Computed values

Calculations on ScCr2Ga4 (space group I4/mmm) with r2SCAN meta-GGA (remark: With all its spins parallel, the crystal lies 169 meV per spin above this order in r2SCAN, which is far less than in the model. So its spins don't follow the model, and none of these values can be relied on) yield a mean-field transition temperature TMF of 1690 K, a Weiss temperature θW of -1590 K, a spin-wave bandwidth of 387 meV and a highest magnon speed of 120 km/s.
With r2SCAN+SOC, we obtain for mobile electrons in orthorhombic HgO a Seebeck coefficient α for a doping density of 1e+18/cm³ at 600 K of -669 μV K⁻¹, a Seebeck coefficient α for a doping density of 1e+19/cm³ at 600 K of -471 μV K⁻¹, a Seebeck coefficient α for a doping density of 1e+20/cm³ at 600 K of -273 μV K⁻¹ and a Seebeck coefficient α for a doping density of 1e+21/cm³ at 600 K of -82 μV K⁻¹.
With HSE06 hybrid DFT, we obtain for Nb3CrC4 (space group Pm-3m) (under biaxial strain of -2% in the (001) plane) a lowest Γ-point phonon frequency excluding acoustic modes (imaginary reported as negative) of 200.8 cm⁻¹.
Calculations on Ti5Fe4Ga (space group P4/mmm) with r2SCAN meta-GGA yield a L* of 76, a redness (a*) of 1, a CIE b* of 2 and a C* (CIELAB color) of 2.
With r2SCAN+rVV10, we obtain for RbSbH2Br8 (space group P-1) a hole DOS mass mdh of 3.4 mₑ, an effective density of states for holes at T = 300 K of 1.6e+20 cm⁻³ and a ΔE(VB1–VB2) of 0.20 eV.
Calculations on SD-Li2PO2N with r2SCAN meta-GGA yield a vibrational free energy F_vib at T = 50 K of 97 meV atom⁻¹, a vibrational free energy F_vib at T = 100 K of 97 meV atom⁻¹, a vibrational free energy F_vib at T = 200 K of 93 meV atom⁻¹, a vibrational free energy F_vib at T = 298 K of 83 meV atom⁻¹, a vibrational free energy F_vib at T = 600 K of 24 meV atom⁻¹ and a vibrational free energy F_vib at T = 1000 K of -105 meV atom⁻¹.
With r2SCAN meta-GGA, we obtain for Fe3Pt13 (space group Amm2) a modulus of elasticity in shear of 69 GPa and an E of 189 GPa.
Calculations on SiH3Br (space group Cmc21) (at 4 GPa) with HSE06+BSE yield a binding energy E_bind of the lowest momentum-direct exciton of 0.661 eV, a lowest bright exciton energy of 5.105 eV and a refractive index at 589 nm including excitonic effects of 2.047.
Calculations on CaPtP (space group P213) with r2SCAN meta-GGA yield an interband contribution to ε2 at 3 eV of 12 and an interband contribution to ε2 at 5 eV of 4.8.
With BEEF-vdW, we obtain for a neutral Ga-site vacancy (V_{Ga}) (site 1 of 3) in Y2CoNi3Ga4 (space group P-4m2) (30-atom supercell) a density of states N(E) averaged over approximately EF ± 0.4 eV of 0.676 states/eV per atom.
With r2SCAN meta-GGA, we obtain for Mg3Ag3Zn2Ga (space group P-62m) a first-neighbor distance r(Mg–Zn) of 2.72 Å, a first-neighbor distance r(Mg–Ga) of 2.76 Å and a first-neighbor distance r(Ag–Zn) of 2.86 Å.
With HSE06 hybrid DFT, we obtain for LuSeI (space group Pmmn) a computed smallest valence-to-conduction band separation at the same k-point of 2.97 eV, a computed band-gap energy (incl. SOC) of 2.73 eV and a computed spin-orbit-corrected direct band-gap energy of 2.73 eV.
With r2SCAN+U, we obtain for LiAc3V2O9 (space group C2) a n(O 2p) per atom summed over filled states of 4.8 and a VBM-referenced center of mass of the occupied O 2p partial DOS of -3.64 eV.
With r2SCAN meta-GGA, we obtain for Ti5CuGa4 (space group P4/mmm) a heat of formation of -0.44 eV atom⁻¹.
Calculations on α-Ti3AlC2 (0001) on orthorhombic ScAlN2 (010) [wurtzite (10-10)] with r2SCAN+rVV10 yield a shortest interatomic distance across the interface of 2.15 Å and an interface dipole Δ of 3.09 eV.
With r2SCAN+rVV10, we obtain for Y8Si3Te3Se (space group R-3m) a density of states at the Fermi level of 0.37 per eV per atom.
With HSE06 hybrid DFT, we obtain for the Se–vacancy complex (Se_{P}–V_{In}) in zincblende InP (space group F-43m) (remark: Se_P–v_In can rearrange into a lower defect; v_In(0) can rearrange into a lower defect; the host may rearrange around v_In(0); v_In can rearrange into a lower defect) an E_bind (neutral defects, energy cost of separating the pair) of 1.69 eV.
Calculations on Ba3CaSb2 (space group Immm) with r2SCAN+rVV10 yield a density of states at the Fermi energy including spin-orbit interaction of 0.36 per eV per atom.
With r2SCAN meta-GGA, we obtain for YCoGa5 (space group P4/mmm) an ωp (E ∥ a) of 5.2 eV and a c-axis plasma frequency of 3.7 eV.
With r2SCAN meta-GGA, we obtain for Li2Ca3Al (space group P-3m1) an unscreened Drude plasma energy of 2.63 eV, a smallest principal Drude plasma energy ħω_p of 2.57 eV, a lowest plasmon frequency of 9.57 eV, a −Re(ε)/Im(ε) at a wavelength of 633 nm of 0.54, a solar absorptance of an opaque sample of 38 % and a T_lum (film thickness 10 nm) of 49 %.
Calculations on substitutional Fe on the Mg site (Fe_{Mg}) in MgC2 (space group P42/mnm) (1 out of 16) with PBEsol+DMFT yield a largest lasting magnetic moment of any d shell in the paramagnetic regime of 2.053 Bohr magnetons and a maximum instantaneous local moment of a d shell of 2.302 Bohr magnetons.
With r2SCAN meta-GGA, we obtain for AgBSe2 (space group I-42d) (remark: signs depend on the cell's orientation) a clamped-ion electro-optic coefficient r41 of -1.61 pm/V and a clamped-ion electro-optic coefficient r63 of -1.46 pm/V.
With r2SCAN meta-GGA, we obtain for ZnTaO3 (space group P-1) a maximum polar-mode LO frequency ωLO of 829 cm⁻¹.
Calculations on substitutional P on the Si site (P_{Si}) in Ba2Si5N8 (space group Pmn21) (Wyck. 2a, frac. coords. 0 0.95 0.69, most defect-favoring growth limit) with r2SCAN with HSE06 band edges yield a formation energy with the Fermi level at midgap of -0.13 eV.